Computed values

Formula & Symmetry & Case & Method & Remark & Computed band gap [eV] & measured \\
\hline
Mn$_{2}$Ga$_{5}$ intermetallic & P4/mbm & (001)-plane biaxial strain: -1.5% & HSE06 hybrid DFT & - & 0.00 & - \\
aluminum silicide Al$_{6}$Si$_{5}$ & R$\bar{3}$c & (0001)-plane biaxial strain: -2.4% & rev-vdW-DF2 & - & 0.42 & - \\
ZrAu & P4/nmm & - & sX-LDA & - & 0.00 & - \\
hexagonal ScMnO$_{3}$ & - & - & r2SCAN+U & - & 1.36 & - \\
NaIn(TeO3)2 & Pbca & - & HSE06 hybrid DFT & - & 4.34 & - \\
Rb3Pu(PO4)2 & C2/m & - & HSE06 hybrid DFT & - & 3.86 & - \\
ordered AuBr$_{0.25}$Cl$_{0.75}$ & Cmm2 & - & HSE06 hybrid DFT & - & 2.76 & - \\
zinc chromium fluoride ZnCrF$_{6}$ & R$\bar{3}$ & - & GAM & - & 0.00 & - \\
AuCd$_{2}$SnBi intermetallic & P3m1 & - & AM05 & - & 0.00 & - \\
titanium manganese germanide Ti$_{7}$MnGe$_{4}$ & C2/m & (001)-plane biaxial strain: +1.6% & DFT-LDA & - & 0.00 & - \\
wurtzite AlAs & P6$_{3}$mc & - & r2SCANh & - & 2.59 & AlAs (zincblende, F-43m): band gap = 2.23 eV (0 K) \\
TbNaSeS & R3m & - & r2SCAN meta-GGA & 4f levels left out & 2.33 & - \\